Simulation summary

Within r²SCAN, monoclinic uranyl iodate (UO2(IO3)2) (P21/c) is found to have an elastic constant C44 of 42.9 GPa, an elastic constant C55 of 9.4 GPa, an elastic constant C66 of 32.1 GPa, an elastic constant C15 of -3.9 GPa, an elastic constant C25 of -7.5 GPa and an elastic constant C35 of 0.0 GPa. Within r²SCAN+rVV10, ZrSi2 (010) (Cmcm) grown on BaF2 (111) (Fm-3m) (remark: this method failed a lab check: work of separation) is found to have an ideal work of separation of 0.970 J/m2. BaInAsO (Pmc21) was studied in HSE, where its electronic dielectric constant equals 5.93, its refractive index (RI) equals 2.44, its Δn equals 0.448, its below-gap reflectance equals 0.175 and its αel equals 16.5 Å³ per formula unit. hexagonal Pt2W3 (P63/mmc) was studied in SevenNet-0 (machine-learned potential), where its E_f equals 0.50 eV per atom. monoclinic CrTe6V2 (C2/m) was studied in r²SCAN+rVV10, where its D_calc equals 6.52 g/cm^3. Within r²SCAN, orthorhombic Al3CuY (Pnma) is found to have an imaginary dielectric function ε2 (interband only) at 0.5 eV of 42, an imaginary dielectric function ε2 (interband only) at 0.75 eV of 41, an imaginary dielectric function ε2 (interband only) at 1 eV of 38, an imaginary dielectric function ε2 (interband only) at 1.25 eV of 36, an imaginary dielectric function ε2 (interband only) at 1.5 eV of 32 and an imaginary dielectric function ε2 (interband only) at 2 eV of 31. Within PET-OMat-S (machine-learned potential), tetragonal Co2FeRh (P4/mmm) is found to have an elastic stiffness c44 of 116.9 GPa and a ν_VRH of 0.245. hexagonal Sr2YZn6 (P6/mmm) was studied in r²SCAN, where its imaginary dielectric function ε2 (interband only) at 3 eV equals 4.0 and its imaginary dielectric function ε2 (interband only) at 5 eV equals 5.3. Si on P's site in AlGeP (P3m1) (site 1c at 2/3 1/3 0.41, in the growth that favours it most) was studied in r²SCAN with HSE06 band edges, where its defect formation enthalpy with the Fermi energy at midgap equals 0.26 eV. cubic strontium magnesium tungstate(1 0 0) (terminated by MgWO4 over Sr2O2, from the bulk band edges) was studied in r²SCAN, where its surface ionisation energy equals 6.22 eV. orthorhombic AlO5TiY (Pbam) (for T = 300 K) was studied in r²SCAN, where its κ_lat (a axis) equals 5.4 W m-1 K-1, its lattice thermal conductivity along [010] equals 8.2 W m-1 K-1 and its κ_lat (c axis) equals 7.9 W m-1 K-1. Within r²SCAN+rVV10, monoclinic LaRb3Sc2Se6 (C2/m) is found to have an energy offset between the first and second valence bands of 0.00 eV. Within r²SCAN, tetragonal Ag2CaSc (P4/mmm) is found to have a lightness in the CIE L*a*b* color space of 77, an a* of -1, a CIE b* of 9 and a C* value in CIELAB color space of 9. TiAl(101) on NiSi2(111) (fluorite structure) was studied in r²SCAN+rVV10 (remark: this method failed its lab check), where its ideal work of separation equals 2.82 J/m2, its min(W_sep, 2γ_metal) equals 2.82 J/m2 and its wetting angle equals 68 °. NiSiO4 (P-3m1) was studied in r²SCAN+U, where its magnetization M equals 0.00 μ_B/atom. rhombohedral Li3Lu3Pb2Te8 (R-3m) (gap: G0W0, wavelength: 248, period: 100, width: 30, height: 150) was studied in r²SCAN+rVV10 with the gap of G₀W₀@r²SCAN, with independent particles, where its film n at 248 nm equals 2.59 and its imaginary part of the film's refractive index at 248 nm equals 1.90. Within r²SCAN+U, rhombohedral C4CaNi3O12 (R32) is found to have an atomic volume of 10.0 Å³ per atom. Cr(SO4)F (P-1) was studied in r²SCAN+U, where its per-atom electron population of the occupied F(2p) states equals 5.6 and its centroid of the occupied F 2p PDOS (E_VBM = 0) equals -4.09 eV. CdTiTa (P4/nmm) was studied in TPSS, where its density of states N(E) averaged over approximately EF ± 0.2 eV equals 0.767 states/eV per atom. SrCaCu2Ga2 (P-3m1) was studied in HSE, where its density of states N(E) averaged over approximately EF ± 0.2 eV equals 0.534 states/eV per atom. Within HSE, rhombohedral F6NiSr (R-3) is found to have a cell length a of 5.259 Å, a c of 14.39 Å, a D_calc of 3.761 g/cm^3 and an average nearest-neighbor distance of 1.857 Å. Within r²SCAN, Sc2Os5B4 (Pbam) is found to have a magnetization M of 0.00 μ_B/atom. hexagonal Fe3Ir (P-6m2) was studied in r²SCAN, where its D_calc equals 11.57 g/cm^3, its E_compound − E_competing phases equals 218 meV per atom, its cohesive energy equals 5.23 eV per atom and its N(EF) equals 1.07 per eV per atom. Within r²SCAN with HSE06 band edges, the point defect F_O in hexagonal LiO2Ta (P63/mmc) (remark: further charges may be stable) is found to have a zero-phonon line for hole capture in charge state 0 of 1.39 eV, a dFC (hole capture, initial charge state 0) of 0.86 eV, an average vibrational quantum for hole capture by a center of charge 0 of 43 meV, a HR factor S, lower limit (h⁺ capture, charge state 0) of 19.7 and a crossing-point barrier for nonradiative multiphonon hole capture by the center in charge state 0 of 0.08 eV.